Computed values

YCoSi$_{2}$ [Cmcm, #63]
functional: DFT (r2SCAN)
pressure shift rate of the highest-frequency vibrational mode: 5.5 cm-1/GPa
Grüneisen parameter of the highest-frequency mode: 1.73
minimum Grüneisen coefficient of vibrational modes with wavenumbers of at least 50 cm-1: 1.1
modulus of volume elasticity: 131 GPa

Zr5TaSi4 [P4/m]
functional: DFT (r2SCAN)
pressure shift rate of the highest-frequency vibrational mode: 4.7 cm-1/GPa
Grüneisen parameter of the highest-frequency mode: 1.67
minimum Grüneisen coefficient of vibrational modes with wavenumbers of at least 50 cm-1: 1.0
modulus of volume elasticity: 148 GPa

CdAs2 [I4122]
functional: r2SCAN+rVV10
pressure shift rate of the highest-frequency vibrational mode: 3.7 cm-1/GPa
Grüneisen parameter of the highest-frequency mode: 0.68
minimum Grüneisen coefficient of vibrational modes with wavenumbers of at least 50 cm-1: -0.7
modulus of volume elasticity: 47 GPa

TlSbF4 [P21/c]
functional: DFT (r2SCAN)
pressure shift rate of the highest-frequency vibrational mode: -6.1 cm-1/GPa
Grüneisen parameter of the highest-frequency mode: -0.20
minimum Grüneisen coefficient of vibrational modes with wavenumbers of at least 50 cm-1: -1.1
modulus of volume elasticity: 18 GPa

MnFe$_{4}$SiB$_{2}$ [I4/mcm, #140]
functional: DFT (r2SCAN)
pressure shift rate of the highest-frequency vibrational mode: 4.2 cm-1/GPa
Grüneisen parameter of the highest-frequency mode: 1.44
minimum Grüneisen coefficient of vibrational modes with wavenumbers of at least 50 cm-1: 0.75
modulus of volume elasticity: 206 GPa

Zr$_{2}$NiP$_{2}$ [P6$_{3}$/mmc, #194]
functional: DFT (r2SCAN)
pressure shift rate of the highest-frequency vibrational mode: 3.9 cm-1/GPa
Grüneisen parameter of the highest-frequency mode: 1.52
minimum Grüneisen coefficient of vibrational modes with wavenumbers of at least 50 cm-1: 1.3
modulus of volume elasticity: 165 GPa

LiMgN [Pnma]
functional: DFT (r2SCAN)
pressure shift rate of the highest-frequency vibrational mode: 6.5 cm-1/GPa
Grüneisen parameter of the highest-frequency mode: 1.08
minimum Grüneisen coefficient of vibrational modes with wavenumbers of at least 50 cm-1: 0.52
modulus of volume elasticity: 104 GPa

CaBiO$_{3}$ [R3, #146]
functional: DFT (r2SCAN)
pressure shift rate of the highest-frequency vibrational mode: 7.3 cm-1/GPa
Grüneisen parameter of the highest-frequency mode: 1.17
minimum Grüneisen coefficient of vibrational modes with wavenumbers of at least 50 cm-1: 0.45
modulus of volume elasticity: 95 GPa

Rb$_{2}$LiAsO$_{4}$ [Cmc2$_{1}$, #36]
functional: DFT (r2SCAN)
pressure shift rate of the highest-frequency vibrational mode: 8.6 cm-1/GPa
Grüneisen parameter of the highest-frequency mode: 0.38
minimum Grüneisen coefficient of vibrational modes with wavenumbers of at least 50 cm-1: 0.13
modulus of volume elasticity: 39 GPa

CsGdSiS4 [P212121]
functional: r2SCAN+rVV10
pressure shift rate of the highest-frequency vibrational mode: 8.5 cm-1/GPa
Grüneisen parameter of the highest-frequency mode: 0.40
minimum Grüneisen coefficient of vibrational modes with wavenumbers of at least 50 cm-1: 0.18
modulus of volume elasticity: 27 GPa